Computed values

Formula, Symmetry, Method, Conventional cell volume [Å³], Number of atoms in the cell
tetragonal YIn(AsO4)2, No. 119, r2SCANh, 300.2, 24